First-principles data

| Compound | Space group | Case | Method | Remark | Result |
|---|---|---|---|---|---|
| Ta2FeRu5B2 (tantalum iron ruthenium boride) | P4/mbm | - | DFT (r2SCAN) | metallic, and in good metals electrons carry most of the heat | ratio of bulk modulus to shear modulus 1.85; longitudinal wave velocity 6.34 km s⁻¹; shear wave velocity 3.56 km s⁻¹; Debye sound velocity vD 3.96 km s⁻¹; Debye temp. 505 K; κL,min 1.4 W/mK |
| praseodymium orthotantalate | P21/c | T = 300 K | DFT (r2SCAN) | - | v_median of heat carriers along the axis of largest κ 2.3 km s⁻¹; median lifetime of heat-carrying phonons along the direction of highest thermal conductivity 3.6 ps |
| Bi2CuPdO6 (bismuth copper palladium oxide) | P21/c | - | DFT (r2SCAN) | - | Cu–O nearest-neighbor distance 1.94 Å; Pd–O nearest-neighbor distance 2.01 Å; Bi–O nearest-neighbor distance 2.28 Å |
| La2HfPt3Ge4 | P-4m2 | - | DFT (r2SCAN) | - | occupation n_5d per La atom 2.1; La 5d-band center vs. EF (occupied states) -2.76 eV; occupation n_4f per La atom 0.2; La 4f-band center vs. EF (occupied states) -1.79 eV; occupation n_5d per Hf atom 3.0; Hf 5d-band center vs. EF (occupied states) -2.30 eV |
| Ca3Ag2Ga4 intermetallic | C2/m | - | DFT (r2SCAN) | - | Ga–Ga nearest-neighbor distance 2.57 Å; Ag–Ga nearest-neighbor distance 2.66 Å; Ca–Ga nearest-neighbor distance 3.08 Å |
| CN4Si2 | Aea2 | point defect Mn_Si, 25% Mn substitution | DFT (PBEsol) | doubtful: two programs disagree under PBEsol | largest atomic spin magnetic moment 2.239 μ_B |
| PdNiGe | P4/nmm | Mo substituting for Pd, 25% Mo | hybrid DFT (HSE06) | - | DOS within ~0.4 eV of EF 0.430 states/eV per atom |
| InGaP2 (indium gallium phosphide) | P3m1 | biaxially strained by +1.5% in the (0001) plane | DFT (r2SCAN) | - | ε⊥ (normal to the (0001) plane) -0.624 % |